First-principles data

r2SCAN+rVV10 run on barium beryllium fluoride (BaBe4F10) [I-4, no. 82] finished: unit cell volume = 463.5 Å³, number of atoms in the cell = 30
DFT (r2SCAN) run on Ni2Si [Fm-3m] finished: unit cell volume (12 atoms) = 145.8 Å³, volume per atom = 12.15 Å³
HSEsol run on potassium silver arsenide (K3Ag3As2) [R-3m, no. 166] finished: unit cell volume (hexagonal axes, Z = 3) = 652.6 Å³, volume per atom = 27.19 Å³
DFT (r2SCAN) run on rhenium germanide (Re5Ge3) [I4/mcm, no. 140] finished: unit cell volume (32 atoms) = 468.2 Å³
MACE-MPA-0 (machine-learned potential) run on intermetallic BaCa2Mg2In2 [R-3m, no. 166] finished: unit cell volume (hexagonal axes) = 687.9 Å³, number of atoms in the cell = 21, volume per atom = 32.76 Å³
DFT (r2SCAN) run on scandium hafnium nitride (Sc4HfN4) [I4/m, no. 87] finished: unit cell volume = 230.6 Å³, number of atoms in the cell = 18, volume per atom = 12.81 Å³
PET-OMat-S (machine-learned potential) run on tin bismuth arsenide (Sn4BiAs2) [P1, no. 1] finished: unit cell volume (Z = 2) = 444.0 Å³
PET-OMat-S (machine-learned potential) run on Li3YAs2 [P-3m1] finished: unit cell volume (6 atoms) = 105.5 Å³, volume per atom = 17.58 Å³